Computed values

crystal & symmetry & case & theory & μ$_{e}$ in the photodiode [cm²/(V s)] & μ$_{h}$ (photodiode) [cm²/(V s)] \\
\hline
SnSiSe$_{3}$ & C2/m & - & AMSET (on HSE06's bands) & 92.7 & 14.6 \\
Ba5Bi2O2 & Cc & wavelength: 850, thickness: 1500, diameter: 30, bias: 3, gap: HSE06, bands: hse06 & AMSET (on HSE06's bands) & 62.2 & 64.7 \\
BaZn$_{2}$B$_{2}$O$_{6}$ & P2$_{1}$2$_{1}$2$_{1}$ & - & AMSET (on r2SCAN's bands) & 15.6 & 0.1 \\